First-principles data

DFT (r2SCAN) run on CoIrP (F-43m) finished: unit cell volume (Z = 4) = 153.1 Å³, volume per atom = 12.76 Å³
r2SCAN+rVV10 run on LaCI (C2/m) finished: volume of the unit cell (Z = 4) = 340.6 Å³, volume per atom = 28.38 Å³